Simulation summary

When B2NP [P3m1] (+1.5% biaxial strain in the (0001) plane) is calculated with PBEsol, the hole effective mass (harmonic mean over directions) is 0.328 mₑ, the strain energy is 6.323 meV per atom and the mean in-plane normal stress in the tension-positive convention is 7.766 GPa.